{"formula": "InAs/InAs0.125P0.875 interface (substrate: GaSb(110))", "xc": "HSE06 with spin–orbit coupling", "electron barrier from the first layer into the second [eV]": 0.218, "hole barrier from the first layer into the second [eV]": 0.230, "calculated first layer's gap [eV]": 0.253, "calculated second layer's gap [eV]": 0.701}
{"formula": "EuHP4O12", "sg": "P-1, triclinic", "xc": "r2SCAN", "bulk over shear modulus": 1.07, "longitudinal sound speed [km/s]": 4.70, "transverse sound speed [km/s]": 3.04, "mean sound speed [km/s]": 3.33, "Debye temperature [K]": 424, "minimum lattice thermal conductivity [W/(m K)]": 1.1}
{"formula": "NaMn2Mo2O10H3", "sg": "C2/m", "xc": "r2SCAN+U", "electron mass (at 2° from c) [m_e]": 5.7, "electron mass (along b) [m_e]": 14, "electron mass (at 2° from the normal to the bc plane) [m_e]": 20}
{"formula": "L12 ErPt3", "xc": "r2SCAN", "reflectance (450 nm) [%]": 65, "reflectance (550 nm) [%]": 56, "reflectance (633 nm) [%]": 45, "reflectance (650 nm) [%]": 45}
{"formula": "HfPtSi", "sg": "Pnma, orthorhombic", "case": "point defect Ga_Si, 1 in every 8 substituted", "xc": "r2SCAN+SOC", "substitution energy [eV]": 0.65}
{"formula": "YbPtP", "sg": "P-6m2, hexagonal", "xc": "r2SCAN", "sizes of spin moments (with spin-orbit coupling, Yb) [μB]": 0.12}
{"formula": "SrO3", "sg": "Aea2, orthorhombic", "xc": "r2SCAN", "remark": "signs depend on the cell's orientation", "piezoelectric strain coefficient (d15) [pC/N]": 16.2, "piezoelectric strain coefficient (d24) [pC/N]": 17.3, "piezoelectric strain coefficient (d31) [pC/N]": 0.9, "piezoelectric strain coefficient (d32) [pC/N]": 12.4, "piezoelectric strain coefficient (d33) [pC/N]": -16.6}
{"formula": "AlGaS2Te", "sg": "Imm2, orthorhombic", "case": "1/1 superlattice", "xc": "PET-OMat-S (machine-learned potential)", "highest zone-centre vibration of the computed cell [cm⁻¹]": 442.1}
{"formula": "MgZrBi", "sg": "P4/nmm", "xc": "PBEsol", "density of states within about 0.4 eV of the Fermi level [states/eV per atom]": 0.415}
{"formula": "Zr2AuIn", "sg": "I4/mmm", "xc": "r2SCAN", "calculated band gap with spin-orbit coupling [eV]": 0.00}
{"formula": "LiSrScTe3", "sg": "P21/m", "xc": "r2SCAN+rVV10", "nearest neighbours (Li–Te) [Å]": 2.69, "nearest neighbours (Sc–Te) [Å]": 2.92, "nearest neighbours (Sr–Te) [Å]": 3.32}
{"formula": "SrZrN2", "sg": "P4/nmm, tetragonal", "xc": "r2SCAN", "electronic permittivity": 6.24, "ionic permittivity": 20.5, "refractive index": 2.50, "birefringence": 0.048, "reflectance below the gap": 0.183, "electronic polarisability [Å³ per formula unit]": 10.3}
{"formula": "MgMnGeO4", "sg": "Imma, orthorhombic", "xc": "r2SCAN+U shifted to the HSE06 gap", "calculated onset above band gap [eV]": 1.86, "onset of direct absorption at 10 per μm [eV]": 5.31, "direct absorption at 589 nm [per μm]": 0.15, "efficiency of an ideal solar cell 0.5 μm thick by direct absorption [%]": 5.4}
{"formula": "Ni2In-type CaF2", "sg": "P63/mmc", "xc": "r2SCAN", "energy above hull [meV/atom]": 191, "cohesive energy [eV/atom]": 5.33, "density [g/cm³]": 3.60, "lab value": "CaF2 (Fm-3m): cohesive energy = 370.6 kcal/mol; CaF2 (cubic, Fm-3m): density = 3.18 g/cm³ (293 K)"}
{"formula": "CuAuAl2S4", "sg": "I-42m", "xc": "r2SCAN shifted to the HSE06 gap", "refractive index at 589 nm (across c)": 2.65, "refractive index at 589 nm (along c)": 2.66}
{"formula": "Pt (001)/brookite-type TiO2 (110) stack", "xc": "r2SCAN+rVV10", "spacing [Å]": 2.02}